DFT results

Pt4Cu3O12 (space group Im-3, #204) / r2SCAN / energy above hull: 66 meV/atom / cohesive energy: 4.18 eV/atom / states at Fermi level: 0.31 per eV per atom / unenhanced Sommerfeld coefficient: 14.1 mJ/(mol K²) / density: 9.47 g/cm³ / formation energy with spin-orbit coupling: -0.598 eV/atom
V2Se (space group P4/nmm) / r²SCAN+rVV10 / energy above hull: 172 meV/atom / cohesive energy: 4.73 eV/atom / states at Fermi level: 0.51 per eV per atom / unenhanced Sommerfeld coefficient: 3.57 mJ/(mol K²) / density: 6.30 g/cm³